DFT results

Formula; Symmetry; System; Method; Remark; Result
Na1 Ni1 O6 W1 Yb1; P2_1; -; r²SCAN+U; -; "size of the Ni NMR quadrupolar coupling CQ 5.10 MHz; highest ν_NQR(Ni) 2.65 MHz; Vzz at the W nucleus 7.77 ×10²¹ V/m²; ηQ(W) 0.61"
Co1 Fe1 Mn2 N4; I-4; -; HISS; -; density of states within about 0.4 eV of the Fermi energy 0.296 states/eV per atom
Ca2Pd3Si; R-3m; +1% biaxial strain in the (11-20) plane; PET-OMat-S (machine-learned potential); -; lowest ω_opt(Γ) (< 0 if imaginary) 80.94 1/cm
Fe2 Nb1; Fd-3m; -; r²SCAN; -; "D_calc 8.29 g/cc; energy relative to competing phases 8 meV atom⁻¹; cohesive energy per atom 5.27 eV per atom; total density of states (TDOS) at EF 1.07 per eV per atom"
Y5P4Sb; R-3m; -; BEEF-vdW; doubtful: it includes the strain energy of another functional's geometry; ΔEf -1.54 eV per atom
TiWAl10; P312; -; SCAN+rVV10; -; "density of states within about 0.4 eV of the Fermi energy 0.345 states/eV per atom; electron spin polarization in an energy window around EF -30.76 %"
NbFe6Al6; Immm; -; r²SCAN; -; net magnetization 0.94 μB/atom
Cd1 Cu1 F6; R-3; -; r²SCAN; -; "Cu–F nearest-neighbor distance 1.83 Å; Cd–F nearest-neighbor distance 2.20 Å"